| compound | space group | theory | NLO coefficient d_powder [pm/V] | maximum SHG coefficient d for parallel pump and harmonic polarizations [pm/V] | Miller coefficient [pm/V] |
|---|---|---|---|---|---|
| HHoSe | P-6m2 | DFT-r2SCAN | 7.13 | 10.3 | 0.022 |
| Sr2LaNbN4 | Pmn21 | DFT-r2SCAN | 8.87 | 19.1 | 0.095 |
| KNdS4Si | P2_1 | DFT-r2SCAN | 1.75 | 2.77 | 0.045 |
| N2OSrW | Pca2_1 | DFT-r2SCAN | 26.0 | 33.8 | 0.089 |